DFT results

Formula	Symmetry	Method	Formation energy per atom [eV/atom]
Co2IrPt2Rh2	C2/m, #12	DFT-r2SCAN	-0.01
Br6InK2U	C2/m, #12	r²SCAN+U	-1.65
NaScSeTe	R3m	PET-MAD-S 1.6+D3(BJ) (machine-learned potential)	-1.66
AgGaHg2Se4	I-42m, #121	DFT (LDA)	-0.30
MoN4Ti2Zr	R3m, #160	DFT-PBEsol	-1.52
AuNiZn	P2_1/m, #11	DFT-r2SCAN	-0.14
Na2C2O4N8·3H2O	C2	DFT-r2SCAN	-0.46
Ca2LuO8Y3	Cm, #8	DFT-PBEsol	-3.45